At the DFT-r2SCAN level, Fe₂Rh₃Si [P4/mmm] shows an enthalpy of formation of -0.42 eV/atom.
At the phonons alone in r2SCAN, at 300 K level, Tb₂MgNi₆Al₈Si [Cmmm] shows an electronic mean free path ℓ at T = 300 K calculated with r²SCAN of 13.9 nm.
At the DFT-r2SCAN level, Ca₆MgIn [I4/mmm] shows an elastic stiffness constant C11 of 41.4 GPa, an elastic stiffness constant C12 of 7.3 GPa, an elastic stiffness constant C13 of 20.0 GPa, an elastic stiffness constant C33 of 28.8 GPa, an elastic stiffness constant C44 of 22.8 GPa and an elastic stiffness constant C66 of 16.3 GPa.
At the DFT-r2SCAN level, Y2RuGa3 [P63/mmc] shows an ε2^inter(3 eV) of 15 and an ε2^inter(5 eV) of 9.1.